| Crystal | Space group | Functional | Result |
|---|---|---|---|
| monoclinic Rh4Fe3Cr2 | #12 | r2SCAN | cell volume V 240.5 Å³; number of formula units Z 2 |
| tetragonal Fe2LaCeSi2 | #99 | PBEsol | cell volume V 110.1 Å³; number of formula units Z 1 |
| LiSbTe2 | Pnnm | LDA | cell volume V (8 atoms) 222.4 Å³ |
| orthorhombic GaIr2Hf | #69 | PBEsol | cell volume V (Z = 4) 246.1 Å³ |
| trigonal Zn5Hg3S8 | #156 | PET-OMat-S (machine-learned potential) | cell volume V 361.2 Å³; number of formula units Z 1 |
| tetragonal barium tungstate | - | r2SCANh | cell volume V (Z = 4) 402.7 Å³ |
| HgMg3S4 | R3m | r2SCAN | cell volume V (hexagonal axes) 562.6 Å³; number of formula units Z 3 |
| CaTiO3 | R-3 | r2SCAN | cell volume V (hexagonal axes) 362.4 Å³; number of atoms in the cell 30 |
| hexagonal BiAg3O4 | #194 | r2SCAN | cell volume V 256.2 Å³; number of formula units Z 2 |
| FeB-type TiSi | Pnma | r2SCAN-L | cell volume V 117.9 Å³; number of formula units Z 4; volume per atom 14.74 Å³ |
| rhombohedral ordered Mg0.75Zn0.25S0.25Te0.75 | #160 | r2SCAN | cell volume V (hexagonal axes, 24 atoms) 707.4 Å³ |
| K4BeAsP | R3m | PBEsol | cell volume V (hexagonal axes, 21 atoms) 679.4 Å³ |
| tetragonal GaCo2Hf | #131 | PBEsol | cell volume V (Z = 4) 212.1 Å³; volume per atom 13.26 Å³ |
| trigonal Be2LiNaAs2 | #164 | PBEsol | cell volume V 100.8 Å³; number of formula units Z 1 |
| delafossite AlAuO2 | #166 | PBEsol | cell volume V (hexagonal axes) 132.8 Å³; number of atoms in the cell 12; volume per atom 11.07 Å³ |
| CoAgAl2 | P4mm | EAM (force field) | cell volume V 63.28 Å³; number of atoms in the cell 4 |
| cubic PbSr26O27 | #225 | r2SCAN0 | cell volume V (216 atoms) 3666 Å³; volume per atom 16.97 Å³ |
| trigonal BiTeI (bismuth telluroiodide) | #156 | PBEsol | cell volume V 112.0 Å³; number of formula units Z 1 |
| tetragonal Bi3O2S2Cl | #107 | r2SCAN+D4 | cell volume V 335.0 Å³; number of atoms in the cell 16; volume per atom 20.94 Å³ |
| Sc5AlN6 | P2/m | optPBE-vdW | cell volume V 133.2 Å³; number of formula units Z 1 |
| orthorhombic ZnAgPS4 | #33 | r2SCAN | cell volume V 586.0 Å³; number of atoms in the cell 28 |
| Mg2Cd2HgSe5 | C2 | PET-OMat-S+D3(BJ) (machine-learned potential) | cell volume V (20 atoms) 553.0 Å³ |
| tetragonal Co2As (dicobalt arsenide) | #139 | HSEsol | cell volume V (Z = 2) 71.92 Å³; volume per atom 11.99 Å³ |
| rhombohedral AcFrS2 | #166 | r2SCAN+rVV10 | cell volume V (hexagonal axes, 12 atoms) 425.4 Å³; volume per atom 35.45 Å³ |
| rhombohedral ordered Mg3P1.5As0.5 | #166 | PET-OMat-S (machine-learned potential) | cell volume V (hexagonal axes) 670.7 Å³; number of atoms in the cell 30; volume per atom 22.36 Å³ |
| cubic OsSe2 (osmium diselenide) | #205 | r2SCAN | cell volume V (12 atoms) 213.4 Å³ |
| In2AlAs2Sb | I-4m2 | LDA | cell volume V 330.8 Å³; number of formula units Z 2 |
| monoclinic AgSbO3 (silver antimonate) | #12 | BEEF-vdW | cell volume V (20 atoms) 299.5 Å³; volume per atom 14.98 Å³ |
| hexagonal diamond Sn | P63/mmc | MS2 | cell volume V (4 atoms) 139.1 Å³ |
| rhombohedral MoTiC2 | #160 | HSE12s | cell volume V (hexagonal axes, 12 atoms) 119.9 Å³ |
| Y2SH4 | R-3m | r2SCAN-L | cell volume V (hexagonal axes) 247.3 Å³; number of formula units Z 3; volume per atom 11.78 Å³ |
| orthorhombic Zn6Rh5 | #71 | r2SCAN | cell volume V (Z = 2) 310.0 Å³ |